We ran r²SCAN on SrCaSnGeSe4 (space group P-1) and found that its energy difference ΔE with respect to the P2/m ordered configuration is -25.27 meV/atom. We ran HSE06 with spin–orbit coupling on mobile holes (h⁺) in Ba3SrY2Sb2O12 (space group #146) and found that its thermoelectric power at 900 K and a carrier density of 1e+18 cm⁻³ is 836 μV K⁻¹, its thermoelectric power at 900 K and a carrier density of 1e+19 cm⁻³ is 638 μV K⁻¹, its thermoelectric power at 900 K and a carrier density of 1e+20 cm⁻³ is 440 μV K⁻¹ and its thermoelectric power at 900 K and a carrier density of 1e+21 cm⁻³ is 242 μV K⁻¹. When NaPbYBr6 (space group P-31c) is calculated with HSE06, the calculated Eg (direct) is 4.41 eV, the calculated fundamental gap including spin–orbit effects is 3.42 eV and the calculated direct band gap with SOC is 3.51 eV. When barium lutetium tantalate (space group #225) is calculated with r²SCAN, the average LO phonon energy is 64 meV. Experiment gives the interface of Al2O3 with Ga2O3 a conduction band offset of 3.16 eV (Al2O3's edge is the higher, single crystal, Al2O3 by PVD, XPS Kraut method). Experiment gives the interface of Ga2O3 with Al2O3 a valence band offset of 0.86 eV (Al2O3's edge is the higher, film, sputtered Al2O3, type II, XPS). When R-3c Ga2O3(01-12) on R-3c Al2O3(01-12), fit 2 is calculated with r²SCAN+rVV10 (remark: this method missed its lab check), the valence band discontinuity ΔEv (positive if higher in Ga2O3) is 0.28 eV and the conduction band discontinuity ΔEc (positive if higher in Ga2O3) is -3.38 eV. When unstrained BN (cubic, F-43m) is measured, the thermal conductivity is 6 W/(cm K) (polycrystal) and the thermal conductivity is 749 W/(m K) (300 K). When unstrained BN (zincblende, F-43m) is measured, the thermal conductivity is 7.6 W/(cm K) (298 K). When c-boron nitride (-1% (111) biaxial strain) is calculated with r²SCAN, the softest optical mode frequency at q = 0 (negative if unstable) is 1042 cm-1, the average κL at 300 K is 904.1 W/(m·K), the κ_lat ⊥ c at 300 K is 905.9 W/(m·K), the lattice thermal conductivity in the c direction at 300 K is 900.6 W/(m·K) and the mean phonon thermal conductivity κph at 300 K, excluding phonon-isotope scattering is 2006 W/(m·K). When ordered Mg0.75Zn0.25O (space group #166) (uniaxial strain ∥ [1-100]: -1.6%) is calculated with rigid-ion Morse (force field), the elastic strain energy is 2.031 meV/atom and the uniaxial stress (+ tensile, − compressive) is -4.347 GPa. When PtTeClF (space group #2) is calculated with GAM (remark: doubtful), the me* is 0.58 m₀. We ran r²SCAN+U on RbGaUBr6 (space group #163) and found that its EFG tensor eigenvalue Vzz for Rb is 0.22 ×10²¹ V/m², its asymmetry parameter of the electric field gradient at Rb is 0.00, its absolute value of the nuclear quadrupole coupling constant of rubidium is 0.718 MHz, its highest Rb NQR frequency is 0.359 MHz, its EFG tensor eigenvalue Vzz for Ga is 0.42 ×10²¹ V/m² and its asymmetry parameter of the electric field gradient at Ga is 0.00. We ran r²SCAN on the (01-13) surface of Mg2BeSiB2C2 (space group P3m1) and found that its surface energy per unit area is 1.7 J/m^2. When Fr2BaNb2O7 (space group C2/m) is calculated with r²SCAN shifted to the HSE06 gap, the n (λ = 589 nm, E nearly ⊥ bc) is 2.06, the real part of the refractive index for E ∥ b at 589 nm is 2.11 and the n (λ = 589 nm, E at 9° to c) is 2.17. We ran r²SCAN on AgMgPO4 (space group #82) (300 K) and found that its 50% quantile of the κL-weighted phonon frequency distribution for a 100 nm grain size is 46 cm-1 and its 90% quantile of the κL-weighted phonon frequency distribution for a 100 nm grain size is 268 cm-1. When Ba3Au3Ga (space group C2/m) is calculated with r²SCAN, the atomic volume is 31 Å³/atom. When NbMoNi6 (space group #25) is calculated with r²SCAN, the bulk modulus K is 243 GPa. When chromium replacing arsenic in orpiment (arsenic trisulfide) (at (0.38, 0.18, 0.01), Wyckoff 4e, for the growth condition that minimizes the defect's E_f) is calculated with r²SCAN+rVV10 with HSE06 band edges, the ΔEf(q = -3) with the Fermi energy at the VBM is 10.07 eV. When InGaAl2Sb4 (space group #115) is calculated with r²SCAN, the atomic volume is 31 Å³/atom.